First-principles data

Calculations on Hf$_2$Pt$_2$Sn in P4/mbm with DFT-r2SCAN yield a ρλ along the worst axis of 28.0 ×10⁻¹⁶ Ω m².

With DFT-r2SCAN, we obtain for Y3Sc4S8 in C2/m a ρλ along the worst axis of 18.3 ×10⁻¹⁶ Ω m².

Calculations on Al$_2$CuPt$_9$ in P4/mmm with DFT-r2SCAN yield a ρλ along the worst axis of 11.1 ×10⁻¹⁶ Ω m².

Calculations on Fe$_2$Ge$_2$Ho in I4/mmm with DFT-r2SCAN yield a ρλ along the worst axis of 20.5 ×10⁻¹⁶ Ω m² and a degree of spin polarization of the current of 65 %.

Calculations on Rh$_5$Zn$_2$Zr in I4/mmm with DFT-r2SCAN yield a ρλ along the worst axis of 15.9 ×10⁻¹⁶ Ω m².

Calculations on Ag$_5$SnZn in P4/mmm with DFT-r2SCAN yield a ρλ along the worst axis of 12.4 ×10⁻¹⁶ Ω m².

Calculations on Ge$_7$Pd$_{12}$Sr$_2$ in P$\bar{6}$ with DFT-r2SCAN yield a ρλ along the worst axis of 29.2 ×10⁻¹⁶ Ω m².

Calculations on CuNiPt in P4/nmm with DFT-r2SCAN yield a ρλ along the worst axis of 11.9 ×10⁻¹⁶ Ω m² and a degree of spin polarization of the current of 44 %.

With r2SCAN+rVV10, we obtain for CaK$_8$Te$_6$ in I$\bar{4}$2m a ρλ along the worst axis of 437 ×10⁻¹⁶ Ω m².

Calculations on P$_2$Pd$_8$Zn$_3$ in Cmmm with DFT-r2SCAN yield a ρλ along the worst axis of 24.5 ×10⁻¹⁶ Ω m².

With DFT-r2SCAN, we obtain for HfAgAu2 in Pmmn a ρλ along the worst axis of 17.6 ×10⁻¹⁶ Ω m².

With DFT-r2SCAN, we obtain for Hf$_3$Ni$_4$Si$_2$ in P$\bar{6}$2m a ρλ along the worst axis of 28.6 ×10⁻¹⁶ Ω m².

With r2SCAN+rVV10, we obtain for MnTe$_4$V in P2/m a ρλ along the worst axis of 49.3 ×10⁻¹⁶ Ω m² and a degree of spin polarization of the current of -14 %.

With DFT-r2SCAN, we obtain for In$_2$Ni$_9$Sc in R$\bar{3}$m a ρλ along the worst axis of 12.6 ×10⁻¹⁶ Ω m² and a degree of spin polarization of the current of 14 %.

Calculations on MgHf2Zn2 in P4/mbm with DFT-r2SCAN yield a ρλ along the worst axis of 18.9 ×10⁻¹⁶ Ω m².

With DFT-r2SCAN, we obtain for CuGaMnZn in Pmmm a ρλ along the worst axis of 18.4 ×10⁻¹⁶ Ω m².